First-principles data

At the rev-vdW-DF2 level, CrTe3 (P21/m) shows a cell volume V of 210.1 Å³ and a number of formula units Z of 2.

At the r2SCAN+rVV10 level, BrCClDy2 (No. 156) shows a cell volume V of 112.6 Å³, a number of formula units Z of 1 and a volume per atom of 22.52 Å³.

At the r²SCAN level, AsMg2RbSe (No. 119) shows a cell volume V of 320.9 Å³ and a number of formula units Z of 2.

According to r2SCAN+rVV10, VPdGa (P63/mmc) (remark: not the ground state; doubtful) has a cell volume V of 84.08 Å³ and a number of formula units Z of 2.

According to PET-OMat-S (machine-learned potential), ordered Nb0.5Ta0.5N (No. 164) has a cell volume V of 44.11 Å³ and a number of atoms in the cell of 4.

At the PET-MAD-S 1.6 (machine-learned potential) level, N4Nb3V (No. 166) shows a cell volume V (hexagonal axes, 24 atoms) of 246.0 Å³.

According to HISS, AsBa3H3Mg3N2 (No. 146) has a cell volume V (hexagonal axes) of 674.7 Å³ and a number of atoms in the cell of 36.

According to r²SCAN, MnB2 (Cmmm) (remark: not the ground state) has a cell volume V (Z = 2) of 47.66 Å³ and a volume per atom of 7.943 Å³.

At the PBEsol level, CaCo2O6Zr (No. 155) shows a cell volume V (hexagonal axes, Z = 3) of 288.4 Å³.

At the HSE06 level, O3SnZn (No. 38) shows a cell volume V of 167.3 Å³, a number of atoms in the cell of 10 and a volume per atom of 16.73 Å³.

At the SevenNet-0 (machine-learned potential) level, As2In3P (No. 20) shows a cell volume V (Z = 4) of 680.2 Å³.

According to PBEsol, Pt2Si (Pnma) has a cell volume V (Z = 4) of 173.5 Å³.

At the LDA level, HfScZnAl3 (R3m) shows a cell volume V (hexagonal axes, 18 atoms) of 296.1 Å³.

According to PBEsol, LaZnAl (C2/m) has a cell volume V of 266.2 Å³ and a number of formula units Z of 4.

According to PBE, CuIrO3 (No. 167) has a cell volume V (hexagonal axes, 30 atoms) of 321.9 Å³.

According to vdW-DF-cx, Al4Rh3Ru (No. 123) has a cell volume V (8 atoms) of 106.9 Å³ and a volume per atom of 13.36 Å³.